Fd3̄m ZrMo₂ (111) on top of R3̄m Bi₂Se₃ (0001) by r²SCAN+rVV10 with HSE06 band edges (remark: this method failed a lab check: a barrier's change between two metals on one substrate) → Schottky barrier to the valence band 0.90 eV